evGW0 from r2SCAN run on Ga2(HPO3)3 (gallium phosphite) (P63/m) finished: E_g^dir (evGW₀) = 9.59 eV